Computed values

[r2SCAN] ScPd (space group Pm-3m, no. 221): bulk modulus B = 122 GPa
[r2SCAN] Ca3Zn4Ga2 (space group C2/m): bulk modulus B = 48 GPa
[PBE] cyanospinel K2Cd(CN)4: bulk modulus B = 15 GPa
[PET-MAD-S 1.6 (machine-learned potential)] SrZnGa (space group Imm2, no. 44): bulk modulus B = 37 GPa
[r2SCAN] SrLaNi8B2 (space group P6/mmm, no. 191): bulk modulus B = 149 GPa
[r2SCAN] GdAu (space group Cmcm, no. 63): bulk modulus B = 85 GPa
[r2SCAN+D4] face-centered cubic Pd: bulk modulus B = 190 GPa; vs experimental value: bulk modulus = 189 GPa (fcc)
[r2SCAN] RbCa2Nb3O10 (space group P4/mmm, no. 123): bulk modulus B = 100 GPa
[r2SCAN] MoRuSi (space group Pnma): bulk modulus B = 268 GPa
[PBEsol] Sr3Al2MoO9 (space group P-3m1, no. 164): bulk modulus B = 171 GPa
[r2SCAN] Mn3Ir4Al (space group Pmmm, no. 47): bulk modulus B = 235 GPa
[r2SCAN+rVV10] Sr2CaAl2Sb4 (space group C2/m, no. 12): bulk modulus B = 39 GPa